Q: What does r2SCAN give for tetragonal germanium oxide?
A: The m*_DOS,e is 0.27 m_e, the DOS effective mass m_d* for holes is 1.37 m_e, the smallest vertical gap to the next band up among states near the conduction band edge is 4.07 eV, the m*_e along the lightest axis is 0.23 m_e, the m*_e along the heaviest axis is 0.30 m_e and the splitting between the spin-up and spin-down conduction band minima is 0.00 eV.